Calculated properties

Cr2VTe4 (space group #12)
functional: r2SCAN+DMFT at 600 K with a fixed double counting, paramagnetic
calculated paramagnetic-phase band gap from dynamical mean-field theory: 0.0 eV
instantaneous local moment (DFT+DMFT): 3.56 μ_B
local magnetic moment at long times in dynamical mean-field theory: 3.35 μ_B

Zr2NiP2 (space group P63/mmc)
functional: PBEsol+DMFT at 600 K with a fixed double counting, paramagnetic
calculated paramagnetic-phase band gap from dynamical mean-field theory: 0.0 eV
DMFT mass enhancement 1/Z: 1.03
electronic specific heat coefficient γ per formula unit from dynamical mean-field theory: 1.6 mJ/(mol K²)
max. local √⟨m_z²⟩ (DMFT): 0.96 μ_B
largest long-time local moment (z component, paramagnetic DMFT): 0.03 μ_B